First-principles data

* WC-type molybdenum phosphide: DFT (PBEsol) unit cell volume 28.26 Å³, number of atoms in the cell 2
* orthorhombic Ni₂CaLa₂ (Cmmm, no. 65): DFT (r2SCAN) unit cell volume (10 atoms) 267.0 Å³, volume per atom 26.70 Å³
* cubic AlMn₂W (Fm3̄m, no. 225): PET-OMat-S (machine-learned potential) unit cell volume 206.1 Å³, number of atoms in the cell 16
* orthorhombic Sr₆SiGeO₂ (Pmma, no. 51): SevenNet-0 (machine-learned potential) unit cell volume 525.2 Å³, number of formula units Z 2, volume per atom 26.26 Å³
* tetragonal MnInGe (P4/nmm, no. 129): DFT (r2SCAN) (remark: doubtful) unit cell volume 114.7 Å³, number of atoms in the cell 6
* triclinic Sc₄Si₃GeO₁₄ (P1, no. 1): rigid-ion Morse (force field) unit cell volume 258.7 Å³, number of formula units Z 1, volume per atom 11.76 Å³
* tetragonal Zn₁₂Mg₃SrTe₁₆ (I4̄m2, no. 119): HSEsol unit cell volume (64 atoms) 1920 Å³
* monoclinic SnCdLi₂Te₃Se (Cm, no. 8): HISS unit cell volume (16 atoms) 490.9 Å³
* monoclinic Nb₁₁ScN₂₀ (Pm, no. 6): DFT (r2SCAN) unit cell volume (Z = 1) 415.0 Å³, volume per atom 12.97 Å³
* orthorhombic Zn₃Cs₂SiP₄ (C222, no. 21): DFT (r2SCAN) unit cell volume (20 atoms) 477.8 Å³
* rhombohedral ScAsSeTe₂ (R3̄m, no. 166): rev-vdW-DF2 unit cell volume (hexagonal axes) 802.3 Å³, number of formula units Z 6
* TiInB (P-6m2): DFT (r2SCAN) unit cell volume 89.10 Å³, number of atoms in the cell 6
* wurtz-kesterite copper zinc silicon sulfide: HSE12s unit cell volume 295.6 Å³, number of atoms in the cell 16
* Al2NP (R3m): vdW-DF-C09 unit cell volume (hexagonal axes, 12 atoms) 183.5 Å³
* rhombohedral HgZn₃SeTe₃ (R3m, no. 160): PET-OMat-S (machine-learned potential) unit cell volume (hexagonal axes, 24 atoms) 716.3 Å³
* monoclinic Si₅C₃SnGe (Cm, no. 8): DFT-LDA unit cell volume (Z = 2) 278.0 Å³